{"compound": "Br1 C1 N1", "space_group": "Pmmn, orthorhombic", "method": "HSE06+D3", "cell volume V (Z = 2) [Å³]": 143.7}
{"compound": "Zr5CuSb3", "space_group": "P63/mcm", "method": "DFT (r2SCAN)", "cell volume V [Å³]": 374.0, "number of formula units Z": 2, "volume per atom [Å³]": 20.78}
{"compound": "Hf1 Se1 Si1", "space_group": "P4/nmm, tetragonal", "method": "DFT (r2SCAN)", "remark": "doubtful: it relaxed to a cell whose proportions differ from the given one's by over 8%", "cell volume V [Å³]": 115.3, "number of formula units Z": 2}
{"compound": "Mo1 Pd1 Ti2", "space_group": "Fm-3m, cubic", "method": "DFT (r2SCAN)", "cell volume V [Å³]": 245.9, "number of formula units Z": 4, "volume per atom [Å³]": 15.37}
{"compound": "ordered Cd0.5Zn0.5Se0.5Te0.5", "space_group": "Pmm2, orthorhombic", "method": "PET-OMat-S+D3(BJ) (machine-learned potential)", "cell volume V (4 atoms) [Å³]": 113.5, "volume per atom [Å³]": 28.38}
{"compound": "C1 Th3 Tl1", "space_group": "Pm-3m, cubic", "method": "DFT (r2SCAN)", "cell volume V (5 atoms) [Å³]": 132.2}
{"compound": "Mg4SSeTe2", "space_group": "P4/mmm", "method": "SevenNet-l3i5 (machine-learned potential)", "cell volume V [Å³]": 185.8, "number of formula units Z": 1}
{"compound": "Cd2 Lu1 O6 Ta1", "space_group": "R-3, rhombohedral", "method": "r2SCANh", "cell volume V (hexagonal axes) [Å³]": 384.0, "number of atoms in the cell": 30, "volume per atom [Å³]": 12.80}